Computed values

2H-VSe2 | MS0 | calculated electronic band gap 0.35 eV
InAl4N4Sb (space group #160) | r2SCAN meta-GGA | calculated electronic band gap 0.00 eV
K2TlBi (space group #57) | r²SCAN+rVV10 | calculated electronic band gap 0.00 eV
Ba2IrAuGe (space group #129) | HSE06 hybrid DFT | calculated electronic band gap 0.00 eV
HgZn2S3 (space group Imm2), (100) surface, 5.8 Å film | N12-SX | calculated electronic band gap 2.86 eV
MnNp3N6 (space group Cmc21) | HSE06 hybrid DFT | calculated electronic band gap 0.21 eV
Si3GeC4 (space group Amm2), at 6 GPa | DFT-LDA | calculated electronic band gap 1.81 eV
K11In(PO4)4 (space group P1) | HSE06 hybrid DFT | calculated electronic band gap 4.62 eV
SrNiF6 (space group #148), in the unit cell of CaNiF6 | HSE06 hybrid DFT | calculated electronic band gap 4.37 eV
CuCrHfSe4 (space group #74) | HSE06 hybrid DFT | calculated electronic band gap 0.73 eV
ZnPb2I6 (space group #12) | DFT-LDA | calculated electronic band gap 1.52 eV
NaLiPbGeBr3Cl3 (space group #146), m/n superlattice, m = 2, n = 2 | HSE06 hybrid DFT | calculated electronic band gap 4.19 eV